Q: What does SevenNet-l3i5 (machine-learned potential) give for ZrSiO4 [I4_1/amd, #141]?
A: The volume of the conventional unit cell is 271.8 Å³, the number of atoms in the cell is 24 and the volume per atom is 11.32 Å³.